Calculated properties

We ran r²SCAN on TiTaCo2 in P4/mmm and found that its energy above the convex hull is 9 meV atom⁻¹, its cohesive energy Ec is 5.82 eV per atom, its total density of states (TDOS) at EF is 0.70 per eV per atom, its bare Sommerfeld coefficient is 6.64 mJ/(mol K²), its crystallographic density Dx is 10.35 g/cm3 and its heat of formation with spin-orbit effects included is -0.302 eV per atom. We ran r²SCAN on Fe5Si2B in I4/mcm and found that its energy above the convex hull is 46 meV atom⁻¹, its cohesive energy Ec is 5.08 eV per atom, its total density of states (TDOS) at EF is 0.71 per eV per atom, its bare Sommerfeld coefficient is 13.28 mJ/(mol K²) and its crystallographic density Dx is 6.85 g/cm3.